Formula, Symmetry, Theory, Result
Sc2TaFe2, Cmmm, MACE-MPA-0 (machine-learned potential), cell volume 172.1 Å³; number of atoms in the cell 10
BaCaMg, I4mm, r2SCAN, cell volume V (6 atoms) 254.8 Å³